LiLa2NbO6 (space group P21/c); r2SCAN meta-GGA; cell volume (20 atoms): 258.1 Å³
ferroelectric orthorhombic ZrO$_{2}$; DFT (PBEsol); cell volume (12 atoms): 134.8 Å³
SiSeBr$_{2}$ (space group C2/m); DFT-LDA; cell volume (Z = 4): 399.1 Å³
HfTaPd$_{6}$ (space group P4/mmm); DFT (PBEsol); cell volume: 122.1 Å³; number of formula units Z: 1
Cs$_{2}$AgFe$_{3}$F$_{12}$ (space group C2/m); PBE+U; cell volume: 629.3 Å³; number of formula units Z: 2
SrCaCoMoO$_{6}$ (space group P4/n); SevenNet-l3i5 (machine-learned potential); cell volume (20 atoms): 248.8 Å³
Cu3SbTe4 (space group I-42m); r2SCAN meta-GGA; cell volume: 445.4 Å³; number of formula units Z: 2
Sc$_{3}$WN$_{5}$ (space group C2/m); r2SCAN meta-GGA; cell volume (Z = 8): 880.6 Å³